Computed values

compound	space group	method	result
TaFeIrGa	F$\bar{4}$3m, No. 216	r²SCAN	computed band gap 0.00 eV
Mg$_{2}$ZrIr$_{2}$	Cmmm, No. 65	r²SCAN	mean Bader basin volume (Mg) 10.5 Å³; mean Bader basin volume (Zr) 11.7 Å³; mean Bader basin volume (Ir) 30.1 Å³